Calculated properties

Q: What does PBEsol, with HSE06's band energies give for AgPN2 in I-42d?
A: The weighted hole mobility, the mobility times the density-of-states mass to the power 3/2 is 160 cm²/(V s) and the hole mobility in the basal plane, where the crystal is tetragonal, trigonal or hexagonal is 49 cm²/(V s).

Task: estimate the r2SCAN result for monoclinic Ca3Zn2Ge4 (calcium zinc germanide) in No. 12.
Answer: electrons per atom (filled shells, Zn 3d) 10, band centre from the Fermi level (filled shells, Zn 3d) -7.85 eV, electrons per atom (filled shells, Ge 4s) 1.6, band centre from the Fermi level (filled shells, Ge 4s) -8.74 eV, electrons per atom (filled shells, Ge 4p) 3.7 and band centre from the Fermi level (filled shells, Ge 4p) -2.76 eV

Task: estimate the r2SCAN result for Am4ZrO10 in R-3m.
Answer: magnetisation 1.23 T and spin polarisation at Fermi level 100 %

Q: What does r2SCAN+rVV10 give for hexagonal S3 Se1 W2 in No. 187?
A: The distance to the next valence band is 0.02 eV.

Task: estimate the r2SCAN result for tetragonal YRhAu2 intermetallic in No. 139.
Answer: field gradient Vzz (Y) -1.60 ×10²¹ V/m², field gradient's asymmetry (Y) 0.00, field gradient Vzz (Rh) -14.2 ×10²¹ V/m² and field gradient's asymmetry (Rh) 0.00

Q: What does r2SCAN give for tetragonal Y2Ni3IrP4 (yttrium nickel iridium phosphide) in No. 115?
A: The interband ε2 (0.5 eV) is 44, the interband ε2 (0.75 eV) is 42, the interband ε2 (1 eV) is 35, the interband ε2 (1.25 eV) is 26, the interband ε2 (1.5 eV) is 18 and the interband ε2 (2 eV) is 18.

Task: estimate the r2SCAN+U+rVV10 result for monoclinic LiTi3Cl8 (lithium titanium chloride) in No. 8.
Answer: mean electron mass 2.20 electron masses

Q: What does r2SCAN+rVV10 give for monoclinic C21H17NO in No. 7?
A: The energy above hull is 163 meV/atom, the cohesive energy is 5.28 eV/atom and the density is 1.34 g/cm³.